{"compound": "LaGa3Te4", "space_group": "I422", "method": "GGA-PBE", "unit-cell volume (16 atoms) [Å³]": 453.5}
{"compound": "triclinic AlB3O6", "space_group": "P1", "method": "r²SCAN", "unit cell volume [Å³]": 82.80, "number of atoms in the cell": 10}
{"compound": "ZrTa2C3", "space_group": "P-3m1", "method": "r²SCAN", "cell volume (12 atoms) [Å³]": 140.6}
{"compound": "W5Ru3", "space_group": "P4/mmm", "method": "GGA-PBEsol", "volume of the conventional unit cell (8 atoms) [Å³]": 120.3}
{"compound": "monoclinic barium zinc oxide (Ba2ZnO3)", "space_group": "C2/c", "method": "r2SCANh", "volume of the conventional unit cell [Å³]": 831.8, "number of formula units Z": 8}
{"compound": "monoclinic Y4HfZrZn6 intermetallic", "space_group": "C2/m", "method": "GGA-PBEsol", "unit cell volume (24 atoms) [Å³]": 485.6}
{"compound": "tetragonal La2Pd5Ga3 intermetallic", "space_group": "P-4m2", "method": "r²SCAN", "unit-cell volume [Å³]": 194.6, "number of formula units Z": 1}
{"compound": "monoclinic Li3NbS2Se2", "space_group": "Cc", "method": "GGA-PBEsol", "unit-cell volume (32 atoms) [Å³]": 918.5}
{"compound": "monoclinic tin vanadium sulfide (SnV2S6)", "space_group": "C2/m", "method": "rev-vdW-DF2", "cell volume V [Å³]": 346.8, "number of formula units Z": 2, "volume per atom [Å³]": 19.26}
{"compound": "R8 Si", "space_group": "R-3", "method": "GFN1-xTB (tight binding)", "unit-cell volume (hexagonal axes, 24 atoms) [Å³]": 477.3}
{"compound": "rhombohedral TlAsSe2", "space_group": "R3m", "method": "r2SCAN+SOC", "unit cell volume (hexagonal axes, 12 atoms) [Å³]": 312.7}
{"compound": "tetragonal thallium aluminum gallium selenide (Tl2AlGaSe4)", "space_group": "I-42m", "method": "GGA-PBEsol", "unit cell volume [Å³]": 403.3, "number of atoms in the cell": 16}
{"compound": "N", "space_group": "P63/mmc", "method": "HSE06+D3", "remark": "doubtful: two programs disagree under rev-vdW-DF2", "conventional cell volume (4 atoms) [Å³]": 86.51}
{"compound": "tetragonal Mg3TaIr4 intermetallic", "space_group": "P4/mmm", "method": "SevenNet-0 (machine-learned potential)", "cell volume V (8 atoms) [Å³]": 126.4}
{"compound": "triclinic Rb2In2(Te4O10)(TeO3)2", "space_group": "P-1", "method": "vdW-DF3-opt2", "cell volume V [Å³]": 447.2, "number of atoms in the cell": 26}
{"compound": "triclinic SrMgSn(PO4)2", "space_group": "P-1", "method": "r²SCAN", "unit cell volume (26 atoms) [Å³]": 380.4}
{"compound": "NiAs-type PtPb", "method": "r²SCAN", "volume of the unit cell (4 atoms) [Å³]": 89.76}
{"compound": "GaAlO3", "space_group": "R3c", "method": "PET-MAD-S 1.6 (machine-learned potential)", "conventional cell volume (hexagonal axes, 30 atoms) [Å³]": 271.7}
{"compound": "orthorhombic praseodymium nickel germanide (Pr3NiGe2)", "space_group": "Pnma", "method": "GGA-PBE", "unit cell volume (Z = 4) [Å³]": 604.6, "volume per atom [Å³]": 25.19}
{"compound": "orthorhombic ZnSO4", "space_group": "C222_1", "method": "HSE", "volume of the conventional unit cell [Å³]": 365.5, "number of formula units Z": 4}
{"compound": "rhombohedral BeV4Se7S", "space_group": "R3m", "method": "r²SCAN", "cell volume (hexagonal axes, Z = 3) [Å³]": 762.1, "volume per atom [Å³]": 19.54}
{"compound": "triclinic copper hafnium oxide (CuHfO3)", "space_group": "P-1", "method": "r²SCAN", "unit-cell volume (Z = 16) [Å³]": 883.2, "volume per atom [Å³]": 11.04}
{"compound": "chalcopyrite MgSiN2", "method": "DFT-LDA", "unit cell volume (16 atoms) [Å³]": 165.8}
{"compound": "tetragonal Mg3NbIr4 intermetallic", "space_group": "P4/mmm", "method": "GGA-PBEsol", "volume of the conventional unit cell (Z = 1) [Å³]": 118.9}